First-principles data

## nickel monoboride (#63)
DFT (r2SCAN) results
unit cell volume (Z = 4): 63.18 Å³

## Sn2S3Se (#8)
rev-vdW-DF2 results
unit cell volume: 572.7 Å³
number of formula units Z: 4

## BaFe2As4 (#70)
DFT-PBE results
unit cell volume: 1208 Å³
number of formula units Z: 8

## AgNiSn (F-43m)
DFT-PBEsol results
unit cell volume: 213.4 Å³
number of atoms in the cell: 12

## Mg16Co15SnGe16 (#121)
DFT-PBEsol results
unit cell volume (Z = 2): 1480 Å³

## barium selenate (#216)
DFT (r2SCAN) results
unit cell volume: 441.9 Å³
number of atoms in the cell: 24

## Ba2GaSi3 (#187)
DFT-PBEsol results
unit cell volume: 150.1 Å³
number of atoms in the cell: 6
volume per atom: 25.02 Å³

## BePr3PSe4 (#215)
DFT-PBEsol results
unit cell volume: 237.9 Å³
number of atoms in the cell: 9

## RhPS (#198)
r²SCAN+rVV10 results
unit cell volume: 180.4 Å³
number of formula units Z: 4

## TiNiGe2 (Pmn21)
DFT (r2SCAN) results
unit cell volume (8 atoms): 117.7 Å³

## ruthenium monosulfide (#129)
vdW-DF2 results
unit cell volume (4 atoms): 82.26 Å³

## CaIrGa4 (#51)
DFT (r2SCAN) results
unit cell volume (12 atoms): 219.1 Å³

## Fe3Ir8 (C2/m)
DFT (r2SCAN) results
unit cell volume (22 atoms): 301.6 Å³

## WMo5 (#164)
TPSS results
unit cell volume (Z = 1): 94.28 Å³
volume per atom: 15.71 Å³

## beta-thorium disilicide
HSEsol results
unit cell volume (3 atoms): 59.67 Å³
volume per atom: 19.89 Å³

## Nb2RuSi2 (#127)
DFT-PBEsol results
unit cell volume: 149.2 Å³
number of formula units Z: 2

## Sr4SbPBr2 (#119)
DFT (LDA) results
unit cell volume (Z = 2): 499.5 Å³

## TlCdCrBr6 (P312)
SevenNet-l3i5 (machine-learned potential) results
unit cell volume (9 atoms): 309.8 Å³
volume per atom: 34.42 Å³

## Ca2RuZnO6 (#87)
MACE-MPA-0 (machine-learned potential) results
unit cell volume: 239.8 Å³
number of atoms in the cell: 20

## layered lithium niobite
DFT (r2SCAN) results
unit cell volume (8 atoms): 76.02 Å³
volume per atom: 9.502 Å³

## Cs2AuF (Pnma)
r²SCAN+rVV10 results
unit cell volume: 547.4 Å³
number of formula units Z: 4

## ordered Sn0.2Si0.8C (#156)
PET-OMat-S (machine-learned potential) results
unit cell volume (10 atoms): 116.1 Å³

## Kurrol's salt (sodium metaphosphate) (#14)
DFT (r2SCAN) results
unit cell volume: 516.8 Å³
number of formula units Z: 8

## ZrSn2S2Se4 (#12)
HSE06+D3(BJ) results
unit cell volume (18 atoms): 425.2 Å³
volume per atom: 23.62 Å³

## ilmenite sodium metabismuthate
PET-OMat-S (machine-learned potential) results
unit cell volume (hexagonal axes, 30 atoms): 456.1 Å³
volume per atom: 15.20 Å³

## GdCuBr (#164)
r²SCAN+rVV10 results
unit cell volume (Z = 2): 149.4 Å³

## Mn5NiCo6 (#65)
DFT (r2SCAN) results
unit cell volume: 280.4 Å³
number of formula units Z: 2

## LiBaInAs2 (#36)
hybrid DFT (HSE06) results
unit cell volume: 531.6 Å³
number of formula units Z: 4

## TiNb2CN2 (#164)
r²SCAN+SOC results
unit cell volume: 63.14 Å³
number of formula units Z: 1

## silicon(IV) oxide (#139)
DFT-PBEsol results
unit cell volume: 423.5 Å³
number of formula units Z: 8

## CuAlPt2F12 (#2)
PET-MAD-S 1.6 (machine-learned potential) results
unit cell volume (Z = 1): 193.1 Å³

## Cs2NiHgH6 (#225)
r²SCAN+rVV10 results
unit cell volume (Z = 4): 665.6 Å³